We ran r2SCAN on Hf₂TiNi₃ (Pmmn, #59) and found that its unsigned quadrupole coupling constant (QCC) of Ti is 12.9 MHz and its highest Ti NQR frequency is 2.68 MHz.
When a hexagonal BaAgSb(101̄2)/monoclinic Nb₂O₅(001) junction is calculated with r2SCAN+rVV10, the work of separation is 1.25 J/m², the shortest interatomic distance across the interface is 2.64 Å and the interface dipole Δ is -1.56 eV.
We ran r2SCAN on KNaS₂O₇ (P1̄, #2) and found that its potassium 3p occupation number per atom is 6.0, its occupied K 3p band center relative to the valence band maximum is -10.56 eV, its sulfur 3p occupation number per atom is 1.3, its occupied S 3p band center relative to the valence band maximum is -6.10 eV, its oxygen 2p occupation number per atom is 4.9 and its occupied O 2p band center relative to the valence band maximum is -2.69 eV.
When a random alloy of Y₀.₂₄₆Ho₀.₇₅₄N (Fm3̄m, #225) is calculated with HSE06 (remark: 4f levels left out), the theoretical band gap Eg is 0.95 eV.
When the Te 3d core level of Sb₄Te₃ (R3̄m, #166) (reference: NiTe2, in space group 164) is calculated with r2SCAN, the core-level binding energy referenced to the Fermi level is 572.85 eV, the core-level binding energy shift is 0.23 eV, the initial-state shift is 0.01 eV and the final-state part of the XPS binding energy shift is 0.22 eV.
We ran r2SCAN+U on CsNpF₆ (R3̄, #148) and found that its unsigned on-site spin magnetic moment (Np, w/ SOC) is 1.66 Bohr magnetons and its total ms (with SOC) is 1.88 μB per formula unit.
When MgLa on diamond(001) is calculated with r2SCAN, the interface energy per unit area is 3.11 J/m².
When ZrPd (Cmcm) is calculated with r2SCAN, the interband part of Im ε(ω) at a photon energy of 0.5 eV is 64, the interband part of Im ε(ω) at a photon energy of 0.75 eV is 54, the interband part of Im ε(ω) at a photon energy of 1 eV is 43, the interband part of Im ε(ω) at a photon energy of 1.25 eV is 35, the interband part of Im ε(ω) at a photon energy of 1.5 eV is 27 and the interband part of Im ε(ω) at a photon energy of 2 eV is 18.
We ran r2SCAN on UPTe (I4/mmm, #139) and found that its optical dielectric constant (real part, 633 nm) is 4.8 and its ε″(633 nm) is 14.
When KLaGa2I6 (R3) is calculated with r2SCAN+rVV10, the avg. Bader charge (K) is 0.84 e, the avg. Bader charge (La) is 1.88 e, the avg. Bader charge (Ga) is 0.56 e and the avg. Bader charge (I) is -0.64 e.
When Si(P) (site 4 of 8) in InGa₂AlP₄ (P1, #1) (1 in 16) is calculated with r2SCAN, the lattice constant a is 3.903 Å, the b is 6.961 Å, the cell parameter along the c axis is 13.66 Å, the mean distance between the dopant and its 4 nearest neighbours is 2.390 Å and the relative change in mean atomic volume is 0.468 %.
When KSb₄F₁₃ (I4̄, #82) is calculated with r2SCAN, the fluorine 2p occupation number per atom is 5.6 and the occupied F 2p band center relative to the valence band maximum is -3.14 eV.
We ran r2SCAN on InV₃O₉ (C2/c, #15) and found that its electronic contribution to the dielectric constant is 3.55, its ionic permittivity is 4.84, its optical refractive index is 1.88, its optical birefringence is 0.046, its reflectance in the transparent region below the gap is 0.094 and its electronic polarizability volume is 23.8 Å³ per formula unit.
When AuBi₂ (Pa3̄, #205) is calculated with r2SCAN+rVV10, the interband part of Im ε(ω) at a photon energy of 3 eV is 15 and the interband part of Im ε(ω) at a photon energy of 5 eV is 4.8.
When Y₂Ni₆Ga (C2/m, #12) is calculated with r2SCAN, the unscreened intraband plasma energy is 2.98 eV, the minimum Drude plasma frequency over polarization directions is 2.62 eV, the energy of the lowest plasmon mode is 13.25 eV, the localized surface plasmon resonance quality factor −ε1/ε2 at 633 nm is 0.23, the solar absorptance αs (opaque) is 39 % and the fraction of daylight transmitted by a 10-nm-thick film is 26 %.
We ran r2SCAN on Heusler Au₂HfIn and found that its interband part of Im ε(ω) at a photon energy of 3 eV is 13 and its interband part of Im ε(ω) at a photon energy of 5 eV is 8.5.
We ran PET-OMat-S (machine-learned potential) on Fe₄CoGa₂ (R3̄m, #166) and found that its formation enthalpy is -0.13 eV atom⁻¹.
We ran r2SCAN on CaIrBO₅ (P1̄, #2) and found that its largest on-site spin moment (sphere-integrated) is 0.56 Bohr magnetons and its energy of the lowest competing magnetic order relative to the lowest altermagnetic order is -9.8 meV per magnetic atom.
We ran HSE06+D3(BJ) on Al₂Se₅ (C2/m, #12) (remark: doubtful: the k-points may have missed a band edge, or a crossing of bands) and found that its theoretical smallest valence-to-conduction band gap at the same k-point is 2.391 eV.
When BaPaO₃ (Pm3̄m, #221) is calculated with r2SCAN, the Pa–O nearest-neighbor distance is 2.25 Å and the Ba–O nearest-neighbor distance is 3.17 Å.
We ran r2SCAN on Ca₅Al₂Si₂N₈ (Pbcn, #60) and found that its electron density-of-states effective mass is 1.3 m₀, its conduction-band effective DOS at 300 K is 3.9e+19 cm^-3, its energy separation to the next conduction band is 0.00 eV, its mh is 1.5 m₀, its density-of-states mass md* for holes is 2.2 m₀ and its effective density of states for holes at T = 300 K is 8.4e+19 cm^-3.
When holes in PtSnS (Pca21) is calculated with HSE06 + SOC, the thermoelectric power (TEP) at 600 K with doping of 1e+18 per cubic centimetre is 661 μV/K, the thermoelectric power (TEP) at 600 K with doping of 1e+19 per cubic centimetre is 464 μV/K, the thermoelectric power (TEP) at 600 K with doping of 1e+20 per cubic centimetre is 273 μV/K and the thermoelectric power (TEP) at 600 K with doping of 1e+21 per cubic centimetre is 104 μV/K.
When Hf₃Co₂Rh (P4/mmm, #123) is calculated with r2SCAN, the saturation magnetization is 0.30 T and the spin polarisation P(EF) is 41 %.
When Co₃B₇O₁₃I (R3c, #161) is calculated with r2SCAN+U, the average second-order on-site IFC of Co atoms is 144 N/m, the average second-order on-site IFC of B atoms is 533 N/m, the average second-order on-site IFC of O atoms is 422 N/m and the average second-order on-site IFC of I atoms is 75 N/m.
We ran DSH on Cd2InGa3O8 (R-3m) and found that its theoretical band gap Eg is 4.09 eV.
When C16H9N3O2S2 (P21) is calculated with r2SCAN+rVV10, the energy separation between the two highest valence bands is 0.15 eV.
We ran r2SCAN on Sr4CaO5 (I4/m) (at 300 K) and found that its frequency at 50% cumulative lattice thermal conductivity is 49 1/cm and its frequency at 90% cumulative lattice thermal conductivity is 125 1/cm.
We ran r2SCAN+rVV10 on ordered MoTe₁.₅Se₀.₅ (Pm, #6) and found that its optical dielectric constant (real part, 633 nm) is 15 and its ε″(633 nm) is 8.8.
When Y₂GeP (C2/m, #12) is calculated with HSE06, the cell volume per atom is 24.5 A^3/atom.
We ran r2SCAN+U on NASICON-type Li₃Fe₂(PO₄)₃ and found that its average atomic basin volume of lithium from Bader analysis is 3.2 Å3, its average atomic basin volume of iron from Bader analysis is 7.5 Å3, its average atomic basin volume of phosphorus from Bader analysis is 2.8 Å3 and its average atomic basin volume of oxygen from Bader analysis is 15.5 Å3.
We ran r2SCAN on Na₃SbO₄ (P2/c, #13) and found that its Na a-axis RMS displacement at 298 K is 0.109 Å, its root-mean-square displacement of sodium atoms along b at 298 K is 0.114 Å, its rms displacement of Na along c at 298 K is 0.113 Å, its Sb a-axis RMS displacement at 298 K is 0.066 Å, its root-mean-square displacement of antimony atoms along b at 298 K is 0.062 Å and its rms displacement of Sb along c at 298 K is 0.057 Å.
When TmZn₂ (Imma, #74) is calculated with r2SCAN, the avg. Bader charge (Tm) is 1.54 e and the avg. Bader charge (Zn) is -0.77 e.